Computed values

Compound; Symmetry; Method; Result
Hf₄ZnC₂As; #187; DFT-r2SCAN; "arsenic 4s band centre (filled states only, Fermi level at zero) -11.30 eV; As 4p electron count per atom (filled states) 3.7; arsenic 4p band centre (filled states only, Fermi level at zero) -3.26 eV"
Ag2SnSbSe4; I4/mmm; r2SCAN+rVV10; "antimony 5s band centre (filled states only, Fermi level at zero) -9.00 eV; Sb 5p electron count per atom (filled states) 2.6; Se 4p electron count per atom (filled states) 4.6; selenium 4p band centre (filled states only, Fermi level at zero) -3.22 eV"
Ge₅AsTe₄; #139; r2SCAN+rVV10; "arsenic 4p band centre (filled states only, Fermi level at zero) -2.89 eV; Te 5s electron count per atom (filled states) 1.8; tellurium 5s band centre (filled states only, Fermi level at zero) -11.43 eV; Te 5p electron count per atom (filled states) 4.1; tellurium 5p band centre (filled states only, Fermi level at zero) -3.19 eV"
La4As2TeSe; P2/m; r2SCAN+rVV10; selenium 4p band centre (filled states only, Fermi level at zero) -4.06 eV
La₆Sb₃P₂Se; #12; r2SCAN+rVV10; "antimony 5p band centre (filled states only, Fermi level at zero) -1.98 eV; P 3p electron count per atom (filled states) 3.9; phosphorus 3p band centre (filled states only, Fermi level at zero) -2.41 eV; Se 4p electron count per atom (filled states) 4.6; selenium 4p band centre (filled states only, Fermi level at zero) -4.04 eV"
AgSn₄Te₅; #139; r2SCAN+rVV10; "tellurium 5s band centre (filled states only, Fermi level at zero) -11.34 eV; Te 5p electron count per atom (filled states) 4.3; tellurium 5p band centre (filled states only, Fermi level at zero) -2.85 eV"
SrLa₅Te₆; #12; r2SCAN+rVV10; tellurium 5p band centre (filled states only, Fermi level at zero) -3.96 eV
CaAgSn2Te4; P2/m; r2SCAN+rVV10; "tellurium 5s band centre (filled states only, Fermi level at zero) -11.23 eV; Te 5p electron count per atom (filled states) 4.6; tellurium 5p band centre (filled states only, Fermi level at zero) -2.60 eV"